Calculated properties

According to r2SCAN with HSE06 band edges, a Te-for-Sb substitution in lapieite (CuNiSbS3) has a transition level above valence band (+1/0) of 1.23 eV and a transition level below conduction band (+1/0) of 0.19 eV.
At the DD-RSH-CAM level, a Ba-for-B substitution in hexagonal boron nitride (remark: further charges may be stable) shows a transition level above valence band (+1/0) of 2.12 eV, a transition level below conduction band (+1/0) of 4.62 eV, a transition level above valence band (0/-1) of 2.99 eV and a transition level below conduction band (0/-1) of 3.75 eV.
At the HSE06 hybrid DFT level, a Sn-for-Bi substitution in Bi6MgO8(SO4)2 in No. 5 (on the 4c site with fractional coordinates (0.15, 0.51, 0.65)) shows a transition level above valence band (+1/0) of 1.44 eV, a transition level below conduction band (+1/0) of 2.86 eV, a transition level above valence band (0/-1) of 2.01 eV and a transition level below conduction band (0/-1) of 2.29 eV.
According to r2SCAN+rVV10 with HSE06 band edges, La on Pb's site in beta-PbO in Pbcm has a transition level above valence band (+1/0) of 2.95 eV and a transition level below conduction band (+1/0) of 0.01 eV.
According to DD-RSH-CAM, an O-site vacancy in LaSb5O12 in No. 166 (18h site at (0.13, 0.87, 0.72)) (remark: further charges may be stable) has a transition level above valence band (+2/0) of 2.50 eV, a transition level below conduction band (+2/0) of 3.29 eV, a transition level above valence band (0/-1) of 4.72 eV, a transition level below conduction band (0/-1) of 1.07 eV, a transition level above valence band (-1/-2) of 5.45 eV and a transition level below conduction band (-1/-2) of 0.34 eV.
According to r2SCAN meta-GGA, the complex formed by the O interstitial and a Si-site vacancy in 4H-silicon carbide (remark: v_Si–O_i(0) can rearrange into a lower defect; v_Si–O_i can rearrange into a lower defect) has a transition level above valence band (+1/0) of 0.24 eV and a transition level above valence band (0/-1) of 1.69 eV.
According to HSE06 hybrid DFT, a Ba-site vacancy in BaPdS2 in No. 63 has a transition level above valence band (0/-2) of 0.61 eV and a transition level below conduction band (0/-2) of 0.59 eV.
According to r2SCAN+rVV10 with HSE06 band edges, interstitial H in Bi6TeO12 in R-3 (remark: further charges may be stable) has a transition level above valence band (+1/-1) of 2.36 eV and a transition level below conduction band (+1/-1) of 1.17 eV.
According to HSE06 hybrid DFT, the Sc self-interstitial in Y2ScN3 in No. 164 (remark: further charges may be stable) has a transition level above valence band (+3/+2) of 0.99 eV, a transition level below conduction band (+3/+2) of 0.00 eV, a transition level above valence band (+2/+1) of 0.99 eV, a transition level below conduction band (+2/+1) of 0.00 eV, a transition level above valence band (+1/0) of 0.99 eV and a transition level below conduction band (+1/0) of 0.00 eV.
According to r2SCAN with HSE06 band edges, an Ag-site vacancy in AgSnO(PO4) in No. 15 (remark: further charges may be stable) has a transition level above valence band (0/-1) of 1.28 eV and a transition level below conduction band (0/-1) of 1.91 eV.
According to HSE06 hybrid DFT, an Al-for-Zn substitution in Mg2ZnP2 in No. 156 has a transition level above valence band (+1/0) of 1.65 eV and a transition level below conduction band (+1/0) of 0.00 eV.
At the HSE06 hybrid DFT level, a Zr-for-Y substitution in Y3CuO6 in No. 2 (1a position with (x, y, z) = (0, 0, 0)) (remark: further charges may be stable) shows a transition level above valence band (+1/0) of 1.17 eV and a transition level below conduction band (+1/0) of 1.08 eV.
At the r2SCAN with HSE06 band edges level, the H interstitial in LaTa3O9 in No. 12 shows a transition level above valence band (+1/0) of 3.79 eV and a transition level below conduction band (+1/0) of 0.00 eV.
According to r2SCAN with HSE06 band edges, interstitial O in AgPO3 in P21/c (remark: further charges may be stable) has a transition level above valence band (-1/-2) of 2.38 eV and a transition level below conduction band (-1/-2) of 1.44 eV.
According to r2SCAN with HSE06 band edges, an Al-for-Sn substitution in Ruddlesden-Popper barium orthostannate in No. 139 (remark: further charges may be stable) has a transition level above valence band (0/-1) of 1.35 eV and a transition level below conduction band (0/-1) of 3.02 eV.
At the r2SCAN+rVV10 with HSE06 band edges level, Li on Mg's site in MgAl2Se4 in R-3m (remark: further charges may be stable) shows a transition level above valence band (0/-1) of 0.64 eV and a transition level below conduction band (0/-1) of 1.44 eV.